Computed values

| compound | symmetry | case | theory | mean phonon thermal conductivity at 300 K from Boltzmann transport with the HSE06 hybrid functional [W/m·K] | HSE06 lattice thermal conductivity along the least conductive direction at 300 K [W/m·K] | HSE06 Boltzmann-transport lattice thermal conductivity anisotropy (highest/lowest direction) at 300 K | average phonon linewidth-to-frequency ratio at 300 K from the Boltzmann transport equation with HSE06 [%] | relative coherence contribution to the lattice thermal conductivity at 300 K (BTE, HSE06) [%] |
|---|---|---|---|---|---|---|---|---|
| ZnGa₂GeN₄ | Pmn2₁ | temperature: 300 | Boltzmann equation in the hybrid HSE06 | 92.12 | 90.0 | 1.05 | 0.45 | 0.25 |